Calculated properties

With r²SCAN+U, we obtain for Co4MnO5 (Imm2, no. 44) a volume of the conventional unit cell (Z = 2) of 242.4 Å³ and a volume per atom of 12.12 Å³.
Calculations on Hf2Se6Sn (P-3m1, no. 164) with optB88-vdW yield a volume of the conventional unit cell of 235.1 Å³ and a number of atoms in the cell of 9.
Calculations on Pb3Si4C3 (R3m) with PBEsol yield a volume of the conventional unit cell (hexagonal axes, 30 atoms) of 575.5 Å³.
Calculations on N3PtTi4 (R-3m, no. 166) with r2SCAN yield a volume of the conventional unit cell (hexagonal axes, 24 atoms) of 265.4 Å³.
Calculations on half-Heusler BiLaPd with BEEF-vdW yield a volume of the conventional unit cell (Z = 4) of 345.2 Å³.
Calculations on Li2FeSiO4 (lithium iron orthosilicate) (Amm2, no. 38) with PET-OMat-S (machine-learned potential) yield a volume of the conventional unit cell (16 atoms) of 170.8 Å³.
With PBE, we obtain for Br3Cs2I3Te (R3m, no. 160) a volume of the conventional unit cell (hexagonal axes, 27 atoms) of 1220 Å³.
With r2SCAN, we obtain for BiC4Li4 (R-3m, no. 166) a volume of the conventional unit cell (hexagonal axes) of 810.0 Å³ and a number of atoms in the cell of 54.
Calculations on Y2InN (Cmcm) with PET-MAD-S 1.6 (machine-learned potential) yield a volume of the conventional unit cell (16 atoms) of 327.0 Å³.
With PBEsol, we obtain for AsNbP3Ta3 (Cm, no. 8) a volume of the conventional unit cell (16 atoms) of 253.7 Å³ and a volume per atom of 15.86 Å³.
Calculations on GeSiTi2 (C2/m, no. 12) with PET-MAD-S 1.6 (machine-learned potential) yield a volume of the conventional unit cell of 121.7 Å³, a number of formula units Z of 2 and a volume per atom of 15.22 Å³.
With PET-OMat-S (machine-learned potential), we obtain for TaNb5As3P3 (Cm) a volume of the conventional unit cell (24 atoms) of 407.2 Å³ and a volume per atom of 16.97 Å³.
With PBEsol, we obtain for EuHgPb (P6_3mc, no. 186) a volume of the conventional unit cell (6 atoms) of 166.8 Å³.
Calculations on GeNV3 (Cmcm, no. 63) with PET-OMat-S (machine-learned potential) yield a volume of the conventional unit cell (Z = 4) of 239.6 Å³ and a volume per atom of 11.98 Å³.
Calculations on B2 rhodium aluminide with r2SCAN yield a volume of the conventional unit cell (2 atoms) of 26.40 Å³.
With PET-OMAD-S (machine-learned potential), we obtain for La2PtSi3 (Imm2, no. 44) a volume of the conventional unit cell (12 atoms) of 252.4 Å³.